Computed values

[r2SCANh] ScGa7Nb8O32 in Cm: net moment = 0.00 μB per formula unit
[r2SCANh] Rb2Li2BaNiAs2S2 in Pmma: net moment = 0.00 μB per formula unit